{"compound": "SrCuGe", "space_group": "P63/mmc", "method": "r2SCAN meta-GGA", "median-to-maximum ratio of the plasma frequencies along the three principal axes": 1}
{"compound": "RbMg2Sb2", "space_group": "I4/mmm", "method": "r2SCAN meta-GGA", "median-to-maximum ratio of the plasma frequencies along the three principal axes": 0.56}